Computed values

r²SCAN predicts that the Mg7In5(130) surface [Cmmm] has a surface energy of 0.7 J/m².

r²SCAN predicts that the Cu6GeWS8(111) surface [F-43m] (remark: may be polar) has a surface energy of 0.5 J/m².

r2SCAN+rVV10 gives the (111) surface of Ga2SnTe [I-42d] a surface energy of 0.7 J/m².

r²SCAN predicts that the CaScS2F(001) surface [P4/nmm] (terminated by S over Sc) has a surface energy of 0.5 J/m².

r2SCAN+rVV10 predicts that the Ag2CuGeSe4(114) surface [I-42m] has a surface energy of 0.5 J/m².

r2SCAN+rVV10 gives the Cd2Ge2As3P(101) surface [C2] a surface energy of 0.8 J/m².

HSE predicts that the V5GaGe2(101) surface [I4/mcm] (6.4 Å thick film) (remark: doubtful: it includes the strain energy of another functional's geometry) has a surface energy of 2.2 J/m².

r²SCAN gives the Sc2Ni3Si(10-12) surface [P63/mmc] (terminated by Sc over 2 Ni, Sc and Ni) a surface energy of 1.9 J/m².

HSE12 predicts that the MoPAs(110) surface [C2/m] (11.8 Å thick film) (remark: doubtful: it includes the strain energy of another functional's geometry) has a surface energy of 1.5 J/m².

r²SCAN predicts that the Sm2(CN2)3(010) surface [C2/m] (terminated by Sm2(CN2)3 over Sm2(CN2)3) has a surface energy of 0.8 J/m².

r2SCAN+rVV10 gives the (211) surface of RbAu [F-43m] a surface energy of 0.2 J/m².

r²SCAN predicts that the (102) surface of CaFeO2 [P-421m] has a surface energy of 1.0 J/m².

HSE12s gives the CaTiIr2Ge(100) surface [I-4m2] (6.0 Å thick film) (remark: doubtful: it includes the strain energy of another functional's geometry) a surface energy of 1.4 J/m².

r²SCAN gives the Sc13Ru7IrPt6Si(1-10) surface [P1] a surface energy of 2.0 J/m².

r²SCAN predicts that the TiAs(10-10) surface [P63/mmc] (terminated by As (out of Ti2As) over 2 Ti (out of Ti2As) and 2 As) has a surface energy of 1.2 J/m².

r²SCAN predicts that the Sc3Ni2(310) surface [P4/mbm] (NSP calculation) has a surface energy of 1.4 J/m².

r²SCAN predicts that the Mg2Pt2Ga(11-1) surface [C2/c] has a surface energy of 1.2 J/m².

r²SCAN gives the CsIO3(10-14) surface [R3m] a surface energy of 0.3 J/m².

r²SCAN gives the (201) surface of Bi2MgO6 [P42/mnm] a surface energy of 1.0 J/m².

r2SCAN+rVV10 gives the GeIrSe(011) surface [P21/c] a surface energy of 1.5 J/m².

GGA-PBEsol predicts that the HoNi2Ge2(100) surface [I4/mmm] (4.0 Å thick film) (remark: not the ground state) has a surface energy of 1.5 J/m².

r²SCAN predicts that the Mg7Pt2Au2(001) surface [I4/mmm] has a surface energy of 0.8 J/m².

r2SCAN+rVV10 predicts that the (11-2) surface of Ag2CdSnSeS3 [Cm] has a surface energy of 0.6 J/m².

r²SCAN predicts that the (001) surface of Gd(SO4)(OH) [P21/c] (terminated by O over H, 2 O and S) has a surface energy of 0.7 J/m².